| Crystal | Space group | measured | Functional | Result |
|---|---|---|---|---|
| KTiIO6 | P312 | - | r²SCAN | hull distance 12 meV atom⁻¹; energy of cohesion 4.30 eV per atom; ρ 3.75 g cm⁻³; formation energy per atom including spin-orbit coupling -1.643 eV per atom |
| RbNaB2Br8 | R-3 | - | r2SCAN+rVV10 | hull distance 0.0 meV atom⁻¹; energy of cohesion 3.23 eV per atom; ρ 3.79 g cm⁻³ |
| HgHI | C2 | - | r2SCAN+rVV10 | hull distance 41 meV atom⁻¹; energy of cohesion 1.67 eV per atom; ρ 6.11 g cm⁻³; formation energy per atom including spin-orbit coupling -0.154 eV per atom |
| H2S | I41/acd | H2S (phase not stated): density 1.217 g/cm³ (78 K) | r2SCAN+rVV10 | hull distance 41 meV atom⁻¹; energy of cohesion 2.72 eV per atom; ρ 1.20 g cm⁻³ |
| CsCeMnTe3 | Cmcm | - | r2SCAN+rVV10 | hull distance 0.0 meV atom⁻¹; energy of cohesion 4.02 eV per atom; ρ 5.14 g cm⁻³; formation energy per atom including spin-orbit coupling -1.325 eV per atom |
| Hf(SeO4)2 | P-3m1 | - | r2SCAN+rVV10 | hull distance 31 meV atom⁻¹; energy of cohesion 4.66 eV per atom; ρ 4.86 g cm⁻³; formation energy per atom including spin-orbit coupling -1.487 eV per atom |
| Bi3AuO6 | P2/m | - | r²SCAN | hull distance 24 meV atom⁻¹; energy of cohesion 3.75 eV per atom; ρ 9.87 g cm⁻³; formation energy per atom including spin-orbit coupling -0.885 eV per atom |
| Cs2SnTe2Se | C2/m | - | r2SCAN+rVV10 | hull distance 4 meV atom⁻¹; energy of cohesion 3.08 eV per atom; ρ 4.50 g cm⁻³; formation energy per atom including spin-orbit coupling -0.954 eV per atom |
| Rb3LaU2S6 | C2/m | - | r2SCAN+rVV10 | hull distance 0.0 meV atom⁻¹; energy of cohesion 5.00 eV per atom; ρ 5.04 g cm⁻³ |
| K3PtF7 | P4/mbm | - | r²SCAN | hull distance 22 meV atom⁻¹; energy of cohesion 3.77 eV per atom; ρ 4.18 g cm⁻³; formation energy per atom including spin-orbit coupling -2.473 eV per atom |
| Ag2PdAuI6 | P-1 | - | r2SCAN+rVV10 | hull distance 43 meV atom⁻¹; energy of cohesion 2.50 eV per atom; ρ 6.59 g cm⁻³; formation energy per atom including spin-orbit coupling -0.151 eV per atom |
| Li2SnP6O18 | P1 | - | r²SCAN | hull distance 33 meV atom⁻¹; energy of cohesion 5.14 eV per atom; ρ 2.81 g cm⁻³; formation energy per atom including spin-orbit coupling -2.254 eV per atom |